Computed values

NaCl-type LuBi
functional: r2SCAN+rVV10
unit cell volume: 234.6 Å³
number of atoms in the cell: 8
volume per atom: 29.33 Å³

Zr2Ta2Ge3 [C2/m]
functional: DFT (PBEsol)
unit cell volume: 250.0 Å³
number of formula units Z: 2

NiCO4 [P2_1, #4]
functional: r2SCAN+U
unit cell volume (24 atoms): 251.5 Å³

Li2NiBr5 [Cm, #8]
functional: DFT (PBEsol)
unit cell volume: 391.3 Å³
number of atoms in the cell: 16

β-GaS [P63/mmc]
functional: DFT (PBEsol)
unit cell volume (8 atoms): 176.9 Å³

TiMoCoAu [P4mm]
functional: SevenNet-l3i5 (machine-learned potential)
unit cell volume: 60.20 Å³
number of formula units Z: 1
volume per atom: 15.05 Å³

HfPtSi [P6_3mc, #186]
functional: HSE12
unit cell volume: 100.7 Å³
number of formula units Z: 2

KBa4Zn2Al3Bi [P-6m2, #187]
functional: r2SCAN meta-GGA
unit cell volume (11 atoms): 351.9 Å³
volume per atom: 31.99 Å³

Sn3Se4Te2 [P-3m1, #164]
functional: rVV10
unit cell volume (9 atoms): 258.3 Å³

Ti3MoC2N2 [Cmmm, #65]
functional: r2SCAN meta-GGA
unit cell volume: 157.6 Å³
number of formula units Z: 2

EuOS [Cmce, #64]
functional: r2SCAN meta-GGA
unit cell volume: 430.8 Å³
number of atoms in the cell: 24

BaCaSn2Te2O12 [P-3, #147]
functional: r2SCAN meta-GGA
unit cell volume (18 atoms): 263.0 Å³
volume per atom: 14.61 Å³